Crystal & Symmetry & Case & Method & Remark & Result & experimental value \\
\hline
orthorhombic VRh(100) & Cmmm & slab thickness = 8.6 Å & DFT-r2SCAN & - & WF 4.56 eV & - \\
orthorhombic CsPbBr3(010) with a rhombohedral KLuS2(10-14) overlayer & - & - & r2SCAN+rVV10 & - & interface separation energy 0.611 J m-2; minimum atom–atom distance between film and substrate 2.77 angstrom; interface dipole (ID) -0.950 eV & - \\
orthorhombic CaB2Se4 & Cccm & - & DFT-r2SCAN & - & wavenumber of the lowest-lying optical phonon at the Brillouin zone centre (negative if imaginary) 53.53 cm⁻¹; mean clamped-ion dielectric constant 5.820; directionally averaged long-wavelength refractive index 2.413 & - \\
monoclinic Ge2P2S6 & Pc & H interstitial (H_i), in the growth limit that most favours this defect & r2SCAN+rVV10 with HSE06 band edges & - & defect formation energy with EF halfway between the VBM and CBM 1.61 eV & - \\
trigonal GeSi & P-3m1 & - & DFT-HSE06 & - & calculated electronic band gap 0.73 eV & Si0.5Ge0.5 (alloy, amorphous): optical gap 1.43 eV (film, hydrogenated a-Si,Ge:H, about 50 at.% Ge, magnetron sputtered, Tauc plot) \\
trigonal Bi2Te3 & P-3m1 & holes in the valence band & r2SCAN + SOC & The undoped crystal's own electrons and holes change the coefficient by 10 μV/K or more up to 10¹⁹ per cm³ at 300 K, up to 10²⁰ at 600 K and up to 10²⁰ at 900 K, and the second set's often at heavier doping and lower temperature too. Those values, of which some even have their sign reversed, hang on the gap, and on giving electrons and holes the same relaxation time. r2SCAN usually makes a gap too narrow. HSE06 gives these bands a gap of 0.11 eV & 900 K Seebeck coefficient when doped to 1e+20 carriers per cubic centimeter 137 μV/K; 900 K Seebeck coefficient when doped to 1e+21 carriers per cubic centimeter 137 μV/K & - \\
CaZnSi2O6 & C2/c & - & DFT-r2SCAN & - & mean Bader atomic volume of calcium 11.5 Å³; mean Bader atomic volume of zinc 11.3 Å³; mean Bader atomic volume of silicon 2.8 Å³; mean Bader atomic volume of oxygen 16.0 Å³ & - \\
orthorhombic Zr6Ta2WTc7C8 & Pmm2 & - & DFT-r2SCAN & - & cell volume per atom 13.2 Å3/atom & - \\
tetragonal Mg4IrCu & I422 & - & DFT-r2SCAN & - & bulk elastic modulus 73 GPa & - \\
tetragonal Ag4MoO4 & I-4 & - & DFT-r2SCAN & - & ΔEf -0.99 eV/atom & - \\
tetragonal Al2CS & I-42d & C-site N (N_C) & r2SCAN with HSE06 band edges & - & (+/0) charge transition level above the VBM 2.48 eV; (+/0) charge transition level below the CBM 0.05 eV & - \\
amorphous germanium-tellurium-selenium (14 at.% Ge, 39 at.% Te and 47 at.% Se) & - & - & r2SCAN+rVV10 & a learned potential made the glass; its conductivities tend to be high & Cahill minimum lattice thermal conductivity at 300 K 0.24 W/m-K; high-temperature minimum thermal conductivity (Cahill model) 0.24 W/m-K; longitudinal sound speed cL 2.14 km s⁻¹; shear wave speed 1.16 km s⁻¹ & - \\